First-principles data

NbVSe4 in P-6m2 (double counting: fixed, bands: pbesol, kelvin: 600) was studied in PBEsol+DMFT at 600 K with a fixed double counting, where its proportion of states on the magnetic ions at the poorer edge of the DMFT band gap, defined as 0 if the gap is absent or set by a broad band equals 0.00 % and its electronic heat capacity coefficient by DMFT equals 24 mJ/(mol K²). Within r2SCAN, double perovskite Ba2ScSbO6 is found to have a lowest zone-centre optic mode frequency (negative when imaginary) of 120.0 cm-1, an average linear thermal expansion coefficient at room temperature of 8.026 ×10⁻⁶ K⁻¹, a mode-averaged Grüneisen parameter at room temperature of 1.556, a constant-pressure heat capacity (Cp) at room temperature of 203.6 J/(mol K) and a S at 298.15 K of 220.0 J/(mol K). Within PET-MAD, harmonic, on a structure that the potential relaxed and DFT didn't, LaScC2 in C2/m is found to have an upper-to-lower edge frequency ratio of the lowest phonon band gap (machine-learning potential, 1 if no gap) of 2.98, a zero-point energy from a machine-learned potential of 55.8 meV atom⁻¹ and a vibrational entropy at 298 K by a learned potential of 101.6 J/(mol K). Within r2SCAN, Mn2RuSi in F-43m is found to have a specific heat (300 K) of 0.395 J g⁻¹ K⁻¹ and an electronic specific heat Cel of 1.6 J/(mol K).